DFT results

LaCuSbO (P4/nmm) by r2SCAN with the coupling to phonons → electronic heat capacity coefficient γel (r2SCAN functional) 4.76 mJ/(mol K²)
HfNb₁₁In₂Sb₂ (Fmm2) by r2SCAN with the coupling to phonons → electronic heat capacity coefficient γel (r2SCAN functional) 164.23 mJ/(mol K²)